According to r2SCAN+D3(BJ), TlInCl6 in C2 has a volume of the conventional unit cell (16 atoms) of 434.6 Å³ and a volume per atom of 27.16 Å³. According to r2SCAN+rVV10, Na7AgTe4 (sodium silver telluride) in No. 137 has a cell volume V (Z = 2) of 726.5 Å³. At the PBEsol level, TiCuAl in I4mm shows a cell volume (Z = 2) of 84.45 Å³. At the r2SCAN level, scandium nickel borocarbide in No. 139 shows a unit cell volume of 119.9 Å³ and a number of atoms in the cell of 12.